DFT results

Q: What does r2SCAN give for titanium tantalum aluminum carbide (TiTa2AlC2) [P6_3/mmc]?
A: The mean Bader atomic volume of titanium is 7.9 Å^3, the mean Bader atomic volume of tantalum is 14.9 Å^3, the mean Bader atomic volume of aluminum is 16.5 Å^3 and the mean Bader atomic volume of carbon is 11.7 Å^3.

Task: estimate the r2SCAN result for barium calcium fluoride (BaCa2F7) [C2/m].
Answer: mean Bader atomic volume of barium 21.0 Å^3, mean Bader atomic volume of calcium 11.7 Å^3 and mean Bader atomic volume of fluorine 14.0 Å^3

Task: estimate the r2SCAN result for SrMg6Ag2 intermetallic [P4/mmm].
Answer: mean Bader atomic volume of strontium 21.4 Å^3, mean Bader atomic volume of magnesium 18.0 Å^3 and mean Bader atomic volume of silver 42.8 Å^3

Q: What does r2SCAN give for hafnium cobalt arsenide (HfCo6As4) [P-6m2]?
A: The mean Bader atomic volume of hafnium is 13.5 Å^3, the mean Bader atomic volume of cobalt is 11.0 Å^3 and the mean Bader atomic volume of arsenic is 15.6 Å^3.

Q: What does r2SCAN give for ZrCoAl5 intermetallic [P4/mmm]?
A: The mean Bader atomic volume of zirconium is 15.9 Å^3, the mean Bader atomic volume of cobalt is 30.1 Å^3 and the mean Bader atomic volume of aluminum is 13.1 Å^3.

Task: estimate the r2SCAN+U result for Ag2Ni2O5 [Fmmm].
Answer: mean Bader atomic volume of silver 14.5 Å^3, mean Bader atomic volume of nickel 8.5 Å^3 and mean Bader atomic volume of oxygen 10.7 Å^3

Task: estimate the r2SCAN+U+rVV10 result for Ga2VI8 [C2/m].
Answer: mean Bader atomic volume of gallium 15.3 Å^3, mean Bader atomic volume of vanadium 13.4 Å^3 and mean Bader atomic volume of iodine 47.1 Å^3

Task: estimate the r2SCAN result for Nb2O5 [P-1].
Answer: mean Bader atomic volume of niobium 9.4 Å^3 and mean Bader atomic volume of oxygen 15.0 Å^3

Task: estimate the r2SCAN result for HfRhPtCu [Pmmm].
Answer: mean Bader atomic volume of hafnium 11.8 Å^3, mean Bader atomic volume of rhodium 16.9 Å^3, mean Bader atomic volume of platinum 19.4 Å^3 and mean Bader atomic volume of copper 11.8 Å^3

Q: What does r2SCAN give for 12442-type KCa2Fe4As4F2?
A: The mean Bader atomic volume of potassium is 20.9 Å^3, the mean Bader atomic volume of calcium is 12.4 Å^3, the mean Bader atomic volume of iron is 13.1 Å^3, the mean Bader atomic volume of arsenic is 28.6 Å^3 and the mean Bader atomic volume of fluorine is 13.2 Å^3.

Q: What does r2SCAN give for VMnFe6 intermetallic [Pm-3]?
A: The mean Bader atomic volume of vanadium is 10.6 Å^3, the mean Bader atomic volume of manganese is 12.0 Å^3 and the mean Bader atomic volume of iron is 12.5 Å^3.

Q: What does r2SCAN give for HfZr3Pd12 [P4/mmm]?
A: The mean Bader atomic volume of hafnium is 12.4 Å^3, the mean Bader atomic volume of zirconium is 12.5 Å^3 and the mean Bader atomic volume of palladium is 17.1 Å^3.

Task: estimate the r2SCAN result for Hf4C3N [Pm-3m].
Answer: mean Bader atomic volume of hafnium 11.0 Å^3, mean Bader atomic volume of carbon 13.8 Å^3 and mean Bader atomic volume of nitrogen 12.5 Å^3

Task: estimate the r2SCAN+rVV10 result for La4IrTeSe2 [P2/m].
Answer: mean Bader atomic volume of lanthanum 23.3 Å^3, mean Bader atomic volume of iridium 35.8 Å^3, mean Bader atomic volume of tellurium 39.3 Å^3 and mean Bader atomic volume of selenium 34.6 Å^3

Q: What does r2SCAN+rVV10 give for ThGeI6 [P-31m]?
A: The mean Bader atomic volume of thorium is 22.8 Å^3, the mean Bader atomic volume of germanium is 19.6 Å^3 and the mean Bader atomic volume of iodine is 50.0 Å^3.

Q: What does r2SCAN+rVV10 give for calcium antimonide (Ca4Sb3) [Pbam]?
A: The mean Bader atomic volume of calcium is 15.6 Å^3 and the mean Bader atomic volume of antimony is 50.1 Å^3.

Q: What does r2SCAN+rVV10 give for cesium lithium silver chloride (Cs2LiAgCl4) [P4mm]?
A: The mean Bader atomic volume of cesium is 37.5 Å^3, the mean Bader atomic volume of lithium is 3.8 Å^3, the mean Bader atomic volume of silver is 20.1 Å^3 and the mean Bader atomic volume of chlorine is 32.9 Å^3.

Task: estimate the r2SCAN+rVV10 result for lead magnesium tin sulfide (Pb2MgSnS5) [Cmc2_1].
Answer: mean Bader atomic volume of lead 24.4 Å^3, mean Bader atomic volume of magnesium 5.9 Å^3, mean Bader atomic volume of tin 17.5 Å^3 and mean Bader atomic volume of sulfur 28.4 Å^3

Q: What does r2SCAN+rVV10 give for thallium thulium sulfide (TlTmS2) [R-3m]?
A: The mean Bader atomic volume of thallium is 28.8 Å^3, the mean Bader atomic volume of thulium is 14.3 Å^3 and the mean Bader atomic volume of sulfur is 28.2 Å^3.

Task: estimate the r2SCAN result for Mg2Ag3Ga [Cmmm].
Answer: mean Bader atomic volume of magnesium 6.1 Å^3, mean Bader atomic volume of silver 24.6 Å^3 and mean Bader atomic volume of gallium 18.4 Å^3

Task: estimate the r2SCAN result for Ta6NbAl intermetallic [Pm-3].
Answer: mean Bader atomic volume of tantalum 18.4 Å^3, mean Bader atomic volume of niobium 17.3 Å^3 and mean Bader atomic volume of aluminum 14.8 Å^3

Task: estimate the r2SCAN result for PtCu3Au intermetallic [C2/c].
Answer: mean Bader atomic volume of platinum 17.8 Å^3, mean Bader atomic volume of copper 10.8 Å^3 and mean Bader atomic volume of gold 17.4 Å^3

Q: What does r2SCAN give for Mg5Ga4Bi [P4/mmm]?
A: The mean Bader atomic volume of magnesium is 7.2 Å^3, the mean Bader atomic volume of gallium is 32.0 Å^3 and the mean Bader atomic volume of bismuth is 39.5 Å^3.

Q: What does r2SCAN give for Ca3Mg2Al9 intermetallic [Immm]?
A: The mean Bader atomic volume of calcium is 14.7 Å^3, the mean Bader atomic volume of magnesium is 7.2 Å^3 and the mean Bader atomic volume of aluminum is 26.6 Å^3.